Calculated properties

O6 Pb1 Pu1 Rh1 [P-31c, trigonal]
functional: r2SCAN shifted to the HSE06 gap
long-wavelength index of refraction: 2.87
electronic contribution to the dielectric constant: 8.24
index of refraction at 589 nm: 3.11
long-wavelength Δn: 0.388
double refraction for 589 nm light: 0.341
photon energy at which the direct absorption coefficient reaches 1 μm⁻¹: 1.70 eV

C6H12Ga4O18P6 [P-1]
functional: r2SCAN+rVV10 shifted to the HSE06 gap
long-wavelength index of refraction: 1.63
electronic contribution to the dielectric constant: 2.65
index of refraction at 589 nm: 1.64
long-wavelength Δn: 0.011
double refraction for 589 nm light: 0.012
Vd: 69

Bi1 K2 Li1 [Cmcm, orthorhombic]
functional: r2SCAN shifted to the HSE06 gap with spin–orbit coupling
long-wavelength index of refraction: 2.82
electronic contribution to the dielectric constant: 7.96
index of refraction at 589 nm: 3.35
long-wavelength Δn: 0.112
double refraction for 589 nm light: 0.723
photon energy at which the direct absorption coefficient reaches 1 μm⁻¹: 0.75 eV

In1 Rb2 Se4 Tl1 [I-4, tetragonal]
functional: r2SCAN+rVV10 shifted to the HSE06 gap
long-wavelength index of refraction: 2.40
electronic contribution to the dielectric constant: 5.74
index of refraction at 589 nm: 2.73
long-wavelength Δn: 0.228
double refraction for 589 nm light: 0.275
photon energy at which the direct absorption coefficient reaches 1 μm⁻¹: 1.73 eV

Tb2Se3 [Pnma]
functional: r2SCAN shifted to the HSE06 gap
long-wavelength index of refraction: 2.87
electronic contribution to the dielectric constant: 8.23
index of refraction at 589 nm: 3.26
long-wavelength Δn: 0.078
double refraction for 589 nm light: 0.158
photon energy at which the direct absorption coefficient reaches 1 μm⁻¹: 1.67 eV

Gd1 I1 Po1 [Pmmn, orthorhombic]
functional: r2SCAN+rVV10 shifted to the HSE06 gap
long-wavelength index of refraction: 2.63
electronic contribution to the dielectric constant: 6.94
index of refraction at 589 nm: 3.19
long-wavelength Δn: 0.322
double refraction for 589 nm light: 0.788
photon energy at which the direct absorption coefficient reaches 1 μm⁻¹: 2.08 eV

F4 Fe1 Sn1 [P2_1/c, monoclinic]
functional: r2SCAN+U shifted to the HSE06 gap
long-wavelength index of refraction: 1.81
electronic contribution to the dielectric constant: 3.27
index of refraction at 589 nm: 1.86
long-wavelength Δn: 0.007
double refraction for 589 nm light: 0.007
Vd: 22

Cs2P3 [Fddd]
functional: r2SCAN+rVV10 shifted to the HSE06 gap
long-wavelength index of refraction: 2.45
electronic contribution to the dielectric constant: 5.99
index of refraction at 589 nm: 3.28
long-wavelength Δn: 0.555
double refraction for 589 nm light: 2.104
photon energy at which the direct absorption coefficient reaches 1 μm⁻¹: 1.90 eV

Am1 Ba1 O3 [C2/c, monoclinic]
functional: r2SCAN shifted to the HSE06 gap
long-wavelength index of refraction: 2.34
electronic contribution to the dielectric constant: 5.47
index of refraction at 589 nm: 2.63
long-wavelength Δn: 0.392
double refraction for 589 nm light: 0.756
photon energy at which the direct absorption coefficient reaches 1 μm⁻¹: 2.73 eV

C8H4Br6 [P2_1/c, monoclinic]
functional: r2SCAN+rVV10 shifted to the HSE06 gap
long-wavelength index of refraction: 1.93
electronic contribution to the dielectric constant: 3.73
index of refraction at 589 nm: 1.99
long-wavelength Δn: 0.072
double refraction for 589 nm light: 0.074
Vd: 22

K2Pu3O8(SeO3)2 [P-1]
functional: r2SCAN shifted to the HSE06 gap
long-wavelength index of refraction: 1.91
electronic contribution to the dielectric constant: 3.67
index of refraction at 589 nm: 2.00
long-wavelength Δn: 0.119
double refraction for 589 nm light: 0.145
photon energy at which the direct absorption coefficient reaches 1 μm⁻¹: 2.77 eV

F4 K1 Ti1 [Pnma, orthorhombic]
functional: r2SCAN+U shifted to the HSE06 gap
long-wavelength index of refraction: 1.46
electronic contribution to the dielectric constant: 2.14
index of refraction at 589 nm: 1.47
long-wavelength Δn: 0.049
double refraction for 589 nm light: 0.050
Vd: 63

C4H6ClCuN10 [P2/c]
functional: r2SCAN+rVV10 shifted to the HSE06 gap
long-wavelength index of refraction: 2.01
electronic contribution to the dielectric constant: 4.05
long-wavelength Δn: 0.385
double refraction for 589 nm light: 0.699
photon energy at which the direct absorption coefficient reaches 1 μm⁻¹: 1.56 eV
calculated absorption onset relative to the band gap: 0.16 eV

Cs1 Ge1 O4 Tl1 [P2_1/m, monoclinic]
functional: r2SCAN shifted to the HSE06 gap
long-wavelength index of refraction: 1.88
electronic contribution to the dielectric constant: 3.53
index of refraction at 589 nm: 1.95
long-wavelength Δn: 0.114
double refraction for 589 nm light: 0.129
Vd: 14

Cu2 Mn1 S4 Zr1 [I-42m, tetragonal]
functional: r2SCAN shifted to the HSE06 gap
long-wavelength index of refraction: 2.73
electronic contribution to the dielectric constant: 7.46
index of refraction at 589 nm: 3.09
long-wavelength Δn: 0.075
double refraction for 589 nm light: 0.118
photon energy at which the direct absorption coefficient reaches 1 μm⁻¹: 2.50 eV

LaCrO4Br [C2/m]
functional: r2SCAN shifted to the HSE06 gap
long-wavelength index of refraction: 2.12
electronic contribution to the dielectric constant: 4.49
index of refraction at 589 nm: 2.27
long-wavelength Δn: 0.190
double refraction for 589 nm light: 0.211
photon energy at which the direct absorption coefficient reaches 1 μm⁻¹: 2.69 eV

Ag1 F3 Hg1 [R3c, rhombohedral]
functional: r2SCAN shifted to the HSE06 gap
long-wavelength index of refraction: 1.89
electronic contribution to the dielectric constant: 3.56
index of refraction at 589 nm: 2.05
long-wavelength Δn: 0.014
double refraction for 589 nm light: 0.084
photon energy at which the direct absorption coefficient reaches 1 μm⁻¹: 2.02 eV

Ca1 Fe2 O8 P2 [C2/c, monoclinic]
functional: r2SCAN+U shifted to the HSE06 gap
long-wavelength index of refraction: 1.71
electronic contribution to the dielectric constant: 2.91
index of refraction at 589 nm: 1.73
long-wavelength Δn: 0.014
double refraction for 589 nm light: 0.015
Vd: 51

C4H14Br4N2Pb [P-1, triclinic]
functional: r2SCAN shifted to the HSE06 gap with spin–orbit coupling
long-wavelength index of refraction: 1.89
electronic contribution to the dielectric constant: 3.56
index of refraction at 589 nm: 2.00
long-wavelength Δn: 0.040
double refraction for 589 nm light: 0.087
photon energy at which the direct absorption coefficient reaches 1 μm⁻¹: 2.44 eV

As5 La3 O12 [I-43m, cubic]
functional: r2SCAN shifted to the HSE06 gap
long-wavelength index of refraction: 2.01
electronic contribution to the dielectric constant: 4.05
index of refraction at 589 nm: 2.07
Vd: 23
photon energy at which the direct absorption coefficient reaches 1 μm⁻¹: 4.31 eV
calculated absorption onset relative to the band gap: 0.22 eV

Cs5 Cu1 O2 Po1 [P4/mmm, tetragonal]
functional: r2SCAN+rVV10 shifted to the HSE06 gap
long-wavelength index of refraction: 1.92
electronic contribution to the dielectric constant: 3.67
index of refraction at 589 nm: 2.01
long-wavelength Δn: 0.036
double refraction for 589 nm light: 0.064
photon energy at which the direct absorption coefficient reaches 1 μm⁻¹: 3.18 eV

Co3 Cr1 Mg2 S8 [R-3m, rhombohedral]
functional: r2SCAN shifted to the HSE06 gap
long-wavelength index of refraction: 2.86
electronic contribution to the dielectric constant: 8.17
index of refraction at 589 nm: 3.26
long-wavelength Δn: 0.085
double refraction for 589 nm light: 0.109
photon energy at which the direct absorption coefficient reaches 1 μm⁻¹: 2.36 eV

H6 K1 N3 Sr1 [P2_1/c, monoclinic]
functional: r2SCAN shifted to the HSE06 gap
long-wavelength index of refraction: 1.62
electronic contribution to the dielectric constant: 2.64
index of refraction at 589 nm: 1.65
long-wavelength Δn: 0.068
double refraction for 589 nm light: 0.089
Vd: 29

CoGa2Br6Cl2 [C2/m]
functional: r2SCAN+U+rVV10 shifted to the HSE06 gap
long-wavelength index of refraction: 1.86
electronic contribution to the dielectric constant: 3.45
index of refraction at 589 nm: 1.90
long-wavelength Δn: 0.062
double refraction for 589 nm light: 0.067
Vd: 28